Simulation summary

r2SCAN meta-GGA predicts that amorphous Ni50B40W10 (remark: a learned potential made the glass) has a harmonic phonon specific heat at 500 K of 0.437 J/(g K) and a harmonic phonon specific heat at 600 K of 0.448 J/(g K).
r2SCAN+rVV10 with HSE06 band edges gives the Vac_N defect in C7H7NO6Sr (No. 2) (in equilibrium with the competing phases the host would decompose into) a ΔH_f (E_F = E_VBM + E_g/2) of 1.36 eV.
r2SCAN+U predicts that MnGeF6 (R-3) has a principal EFG component V_zz at the Mn site of -0.55 ×10²¹ V/m², a η_Q(Mn) of 0.01, a magnitude of C_Q(Mn) of 4.41 MHz, a highest ν_NQR(Mn) of 1.32 MHz, a principal EFG component V_zz at the Ge site of -0.34 ×10²¹ V/m² and a η_Q(Ge) of 0.00.
r2SCAN+U gives Sr3Ta2MoO9 (No. 164) an average volume per atom of 13 Å3/atom.